Computed values

Within r²SCAN, SnSi2O6 (space group C222) is found to have a conventional cell volume of 290.1 Å³ and a number of atoms in the cell of 18. Within PBE, CuMg2GaS4 (space group I-42m) is found to have a conventional cell volume of 339.6 Å³ and a number of atoms in the cell of 16. Hf4CN (space group I-4m2, no. 119) was studied in MACE-MPA-0 (machine-learned potential), where its volume of the unit cell (12 atoms) equals 190.7 Å³ and its volume per atom equals 15.89 Å³. Within r²SCAN, Ca2TiReO6 (space group P2_1/c, no. 14) is found to have a unit cell volume of 228.6 Å³ and a number of formula units Z of 2. C8H24In2N2 (space group P21/c) was studied in PET-OMat-S+D3(BJ) (machine-learned potential), where its cell volume V (Z = 2) equals 687.4 Å³. Within r²SCAN, Sr3MnTi2O9 (space group P4/mmm, no. 123) is found to have a cell volume of 173.8 Å³ and a number of atoms in the cell of 15. Within r²SCAN, Li5La2Y (space group P4/mmm, no. 123) is found to have a cell volume V (Z = 1) of 218.6 Å³. LiNaO (space group I4/mmm, no. 139) was studied in MACE-MPA-0+D3(BJ) (machine-learned potential), where its cell volume equals 339.6 Å³ and its number of atoms in the cell equals 24.